Compound & Symmetry & Functional & Unit cell volume [Å³] & Number of formula units Z \\
\hline
AlBN2 & P3m1 & DFT-PBEsol & 32.96 & 1 \\
CGe2 & I-4m2 & PET-MAD-S 1.6 (machine-learned potential) & 179.6 & 4 \\